Simulation summary

Within r2SCAN+DMFT at 600 K with no U on the anions, paramagnetic, from the conductivity under 0.5 eV, N10ScTi9 (P-1, #2) is found to have a ħω_p (DMFT, σ(ω) integrated from 0 to 0.5 eV) of 6.71 eV.

Mn7N2Pt (P4/mmm, #123) was studied in r2SCAN+DMFT at 600 K with no U on the anions and a fixed double counting, paramagnetic, from the conductivity under 0.5 eV, where its ħω_p (DMFT, σ(ω) integrated from 0 to 0.5 eV) equals 3.43 eV.